Compound, Space group, Functional, Sommerfeld constant [mJ/(mol K²)]
Nb5Te4, I4/m, PBEsol+DMFT, 15.039
Rh2Pd3, R-3m, PBEsol+DMFT, 22.360
TiS, P-6m2, PBEsol+DMFT, 0.880
SrCaNiGa, R3m, PBEsol+DMFT, 8.484